DFT results

PW91 gives LiSr3IrO6 (space group R-3c, no. 167) (remark: another spin order may be lower) a total magnetic moment of 1.99 μB/formula unit.
r2SCAN meta-GGA predicts that VRhGa2 (space group Pmmn) has a magnetic moment per formula unit of 0.00 μB.
DFT (PBEsol) gives TiCo2Ni (space group Cmmm, no. 65) (remark: another spin order may be lower) a net magnetic moment per f.u. of 1.61 μB.
r2SCAN meta-GGA gives Zr2Pd3P3 (space group Pnma, no. 62) a net moment per formula unit of 0.00 μB.
HSE06 hybrid DFT gives Sr3MgCo2O6 (space group C2, no. 5) (remark: not the ground state) a total spin moment of 6.0 μB per formula unit.
HSE12s gives TiMnPd6 (space group P4/mmm, no. 123) (remark: other calculations of this phase find no net moment) a magnetic moment per formula unit of 4.73 μB.
r2SCAN meta-GGA predicts that BaNi4S4 (space group Cmmm, no. 65) (remark: the magnetic order is undecided) has a net magnetic moment of 5.28 μB/formula unit.
r2SCAN meta-GGA predicts that Hg4CdSeS4 (space group C2) has a total magnetic moment of 0.00 μB per formula unit.
r2SCAN meta-GGA predicts that Sr3Al5 (space group P63/mmc) has a magnetic moment per formula unit of 0.00 μB.
r2SCAN meta-GGA predicts that L12 CrNi3 (space group Pm-3m, no. 221) has a net magnetic moment per f.u. of 2.19 μB.
r2SCAN meta-GGA gives MgGa2O4 (space group P4122) a magnetic moment of 0.00 μB per formula unit.
r2SCAN meta-GGA predicts that Sc4IrIn3 (space group P4/mmm, no. 123) (remark: the magnetic order is undecided) has a net moment per formula unit of 0.00 μB.
r2SCAN meta-GGA predicts that SrLuFe2O5 (space group Pmma, no. 51) has a net magnetic moment per f.u. of 0.00 μB.
r2SCAN meta-GGA gives CoAlGe (space group P2_1/m, no. 11) a total spin moment of 0.00 μB per formula unit.
HSE06 hybrid DFT gives LiInP2O7 (space group P21) a net moment of 0.00 μB/formula unit.
r2SCAN meta-GGA predicts that ThPaW2B4 (space group Pmn2_1, no. 31) (remark: the magnetic order is undecided) has a total magnetic moment of 0.23 μB per formula unit.
r²SCAN+rVV10 predicts that thiospinel CuTi2S4 (space group Fd-3m) has a net magnetic moment of 0.73 μB/formula unit.
DFT (PBEsol) predicts that TbAgTe2 (space group P-421m) (remark: not the ground state) has a total magnetic moment of 5.98 μB/formula unit.
r²SCAN+rVV10 gives NaLiMgS2 (space group P3m1, no. 156) a net magnetic moment of 0.00 μB per formula unit.
r2SCAN meta-GGA predicts that Au2ICl3 (space group Cc) has a magnetic moment of 0.00 μB per formula unit.
vdW-DF-cx gives VMoBr6 (space group P-31m, no. 162) (remark: another spin order may be lower) a net magnetic moment of 3.62 μB per formula unit.
r2SCAN meta-GGA predicts that LaMoO5 (space group P2_1/c, no. 14) has a magnetic moment of 0.00 μB per formula unit.
r²SCAN+rVV10 gives HfCrN2 (space group P-6m2) (remark: another spin order may be lower) a total moment μ_tot of 2.17 μB per formula unit.
r²SCAN+U predicts that CrTi2O6 (space group P-1, no. 2) (remark: the magnetic order is undecided) has a total spin moment of 2.00 μB/formula unit.